First-principles data

Compound; Space group; System; lab value; Theory; Remark; Result
C20H20F6O4PS8; P-1; -; -; r2SCAN+rVV10; -; "electrons per atom (filled shells, O 2p) 4.0; band centre from the Fermi level (filled shells, O 2p) -6.52 eV; electrons per atom (filled shells, S 3p) 3.7; band centre from the Fermi level (filled shells, S 3p) -5.50 eV; electrons per atom (filled shells, F 2p) 5.4; band centre from the Fermi level (filled shells, F 2p) -6.68 eV"
Nb2CrMn3; R-3m; -; -; DFT-r2SCAN; -; "reflectance (450 nm) 58 %; reflectance (550 nm) 58 %; reflectance (633 nm) 59 %; reflectance (650 nm) 59 %"
Zr3Ru2Ga4; C2/m; -; -; DFT-r2SCAN; -; "absorption of a small sphere in water (400 to 700 nm) 14 μm²/μm³; absorption of a small sphere in water (700 to 1350 nm) 4.8 μm²/μm³"
alpha-zinc borate phosphate; -; -; -; DFT-r2SCAN; signs depend on the cell's orientation; "second-harmonic coefficient (d11) -0.77 pm/V; second-harmonic coefficient (d13) 0.62 pm/V; second-harmonic coefficient (d31) -0.35 pm/V; second-harmonic coefficient (d33) -0.22 pm/V; second-harmonic coefficient (d32) 0.19 pm/V; second-harmonic coefficient (d12) 0.18 pm/V"
HfTiSnC; P63mc; -; -; DFT-r2SCAN; -; states at the Fermi level 0.40 per eV per atom
AlAsO4; P3121; Mg on Al's site; -; r2SCAN with HSE06 band edges; further charges may be stable; "transition level above valence band (0/-1) 2.31 eV; transition level below conduction band (0/-1) 3.97 eV"
Hf2Nb2Al3; P6/mmm; -; -; DFT-r2SCAN; -; "permittivity at 633 nm (ε1) -3.1; permittivity at 633 nm (ε2) 30"
Al6Am4O12Te; I-43m; -; -; DFT-r2SCAN; -; "other spins edge below the valence band top 3.10 eV; other spins edge above the conduction band bottom 0.38 eV"
stannous oxide (SnO); P-62m; -; SnO (tetragonal, P4/nmm): density = 6.446 g/cm³; DFT-r2SCAN; -; "density 6.688 g/cm³; mean distance to the nearest neighbour 2.277 Å; lattice constant a 5.946 Å; lattice constant c 3.277 Å; mean distance from the Sn site to its first shell of neighbours 2.439 Å"
bis(thiourea) cadmium thiocyanate (Cd(CH4N2S)2(SCN)2); P-1; -; -; r2SCAN+rVV10; -; distance to the next valence band 0.01 eV
Ce3TaO6Br3; P63/m; -; -; DFT-HSE06; -; calculated band gap 0.0 eV
CsAgS; P4/nmm; -; -; DFT-r2SCAN; -; "density 5.37 g/cm³; energy above competing phases 86 meV/atom; cohesive energy 2.91 eV/atom"
LaBi7Ti6O24; P1; -; -; DFT-r2SCAN; -; "nearest neighbours (Ti–O) 1.75 Å; nearest neighbours (Bi–O) 2.19 Å; nearest neighbours (La–O) 2.47 Å"
Nb2Ru3In2; R-3m; -; -; DFT-r2SCAN; -; "absorption of a small sphere in water (400 to 700 nm) 8.0 μm²/μm³; absorption of a small sphere in water (700 to 1350 nm) 4.3 μm²/μm³"
MnCo5Ni2; I4/mmm; on the lattice of MnCo5Pt2; -; DFT-PBEsol; -; lowest optical phonon at the zone centre (negative if imaginary) 79.78 cm⁻¹
Th4C3; Pm-3m; ISPIN = 1; -; DFT-r2SCAN; -; calculated band gap 0.0 eV
La6AlSb2; P-62m; (10-10) surface, 7.3 Å film; -; rMS-RPBEl; doubtful: it includes the strain energy of another functional's geometry; surface energy 0.8 J/m2
Al4SbAsBi2; I-4; -; -; DFT-r2SCAN; -; "density 5.187 g/cm³; mean distance to the nearest neighbour 2.579 Å; lattice constant a 6.146 Å; lattice constant c 12.25 Å; mean distance from the Al site to its 4 nearest neighbours 2.662 Å"
LaPt2Zn; R-3m; -; -; DFT-r2SCAN; -; states at the Fermi level 0.29 per eV per atom
Sr5Ti2N6; C2/c; nitrogen-site carbon, site (0.21, 0.1, 0.43), multiplicity 8, Wyckoff letter f; -; r2SCAN with HSE06 band edges; -; emission width at 300 K (electron capture at charge 0) 0.47 eV
Mn2GaCr3S8; R-3m; -; -; DFT-HSE06; -; calculated least direct gap 1.80 eV
Sc3GaO; Cmcm; -; -; DFT-r2SCAN; -; "electrons per atom (filled shells, O 2p) 5.0; band centre from the Fermi level (filled shells, O 2p) -6.46 eV"
Ca4TiSn3Si4O20; P-1; -; -; r2SCAN with the gap of HSE06, with independent particles; -; "highest principal long-wave refractive index 1.80; energy of the single oscillator that stands for its dispersion 10.8 eV"
BaRhIrCu; R3m; -; -; DFT-r2SCAN; -; states at Fermi level with spin-orbit coupling 0.61 per eV per atom
L12 FePd3; -; -; -; MACE-MPA-0 (machine-learned potential); -; lowest optical phonon at the zone centre (negative if imaginary) 130.5 cm⁻¹
Pb2BO3Br; P321; -; -; mBEEF; -; volume 22 Å³/atom
Y3CuGeS7; P63; temp. 600 K; -; DFT-r2SCAN; -; "frequency below which heat is carried in 100 nm grains (50%) 45 cm-1; frequency below which heat is carried in 100 nm grains (90%) 103 cm-1"
NiIr2; C2/m; -; -; DFT-r2SCAN; -; net moment 0.0 μB/atom
Cu3Hg2Ga3Ge4Te16; P2; -; -; DFT-HSE06; -; calculated band gap 0.7 eV
K2Sc6Se6S3; P63/mcm; -; -; DFT-r2SCAN; -; net moment 0.0 μB/atom
AgPb2Br5; C2/c; electrons; -; HSE06 + spin-orbit coupling; -; "Seebeck coefficient at 300 K (doping 1e+18 per cm³) -638 μV/K; Seebeck coefficient at 300 K (doping 1e+19 per cm³) -440 μV/K; Seebeck coefficient at 300 K (doping 1e+20 per cm³) -243 μV/K; Seebeck coefficient at 300 K (doping 1e+21 per cm³) -64 μV/K"
HgZn2S3; Fdd2; -; -; DFT-r2SCAN; -; energy of formation -0.7 eV/atom